Computed values

KHC4O4F2 (Pbcm) | HSE | theoretical bandgap energy: 4.38 eV